First-principles data

Q: What does PBE0 give for interstitial H next to interstitial H in wurtzite BeO (P63mc)?
A: The binding energy of the complex (Hᵢ⁺ + Hᵢ⁺ -> (Hᵢ–Hᵢ)²⁺, positive = bound) is -0.52 eV, the binding energy of the complex (Hᵢ⁻ + Hᵢ⁺ -> (Hᵢ–Hᵢ)⁰, positive = bound) is 2.52 eV and the binding energy of the complex (Hᵢ⁻ + Hᵢ⁻ -> (Hᵢ–Hᵢ)²⁻, positive = bound) is -0.30 eV.